crystal & space group & case & method & remark & result \\
\hline
Ag6GaSn & P4/mmm & - & r2SCAN meta-GGA & - & energy above hull 47 meV/atom; cohesive energy 2.88 eV/atom; states at Fermi level 0.31 per eV per atom; unenhanced Sommerfeld coefficient 5.76 mJ/(mol K²); density 9.69 g/cm³; formation energy with spin-orbit coupling 0.039 eV/atom \\
FeRhSb4 & P-1 & - & r2SCAN meta-GGA & - & energy above hull 90 meV/atom; cohesive energy 3.59 eV/atom; states at Fermi level 0.45 per eV per atom; unenhanced Sommerfeld coefficient 6.36 mJ/(mol K²); density 8.24 g/cm³; formation energy with spin-orbit coupling -0.203 eV/atom \\
Ti5Ni6Zn & Immm & - & r2SCAN meta-GGA & - & energy above hull 49 meV/atom; cohesive energy 4.76 eV/atom; states at Fermi level 0.87 per eV per atom; unenhanced Sommerfeld coefficient 24.7 mJ/(mol K²); density 6.90 g/cm³ \\
Y3Rh4 & R-3 & - & r2SCAN meta-GGA & - & energy above hull 80 meV/atom; cohesive energy 5.63 eV/atom; states at Fermi level 0.54 per eV per atom; unenhanced Sommerfeld coefficient 8.89 mJ/(mol K²); density 8.54 g/cm³ \\
Ca5Pd4Au & P4/mmm & - & r2SCAN meta-GGA & - & energy above hull 19 meV/atom; cohesive energy 3.72 eV/atom; states at Fermi level 0.35 per eV per atom; unenhanced Sommerfeld coefficient 8.3 mJ/(mol K²); density 6.24 g/cm³; formation energy with spin-orbit coupling -0.695 eV/atom \\
amorphous HfSiAlON (19.6 at.% Hf, 9.4 at.% Si, 5.9 at.% Al, 61.1 at.% O and 3.9 at.% N) & - & - & r²SCAN+rVV10 & a learned potential made the glass & vibrational entropy at 300 K 2.09 k_B per atom; zero-point energy 81.3 meV/atom \\
Co5Si & P4/mmm & (110) surface, 3.6 Å film & PBEsol+DMFT & - & electronic heat capacity coefficient γ 195.48 mJ/(mol K²) \\
doubly substituted NiSb (Ni → Pd at 2 of 10 Ni sites, Sb → Sn at 1 of 10 Sb sites) & - & - & r2SCAN meta-GGA & - & volume change on forming from the elements -16.4 %; heat of formation -0.290 eV/atom; energy above competing phases 0.015 eV/atom \\